cubic Zr6Fe14Co8Zn [F-43m] by DFT (r2SCAN) → unit cell volume 1600 Å³, number of formula units Z 4
orthorhombic Ti2VGe2Si4 [C222] by DFT (r2SCAN) → unit cell volume 253.3 Å³, number of formula units Z 2, volume per atom 14.07 Å³